First-principles data

Hf5TiZr3 [#189] by PBEsol with the coupling to phonons, with spin-orbit coupling → γ (with SOC) 24.90 mJ/(mol K²)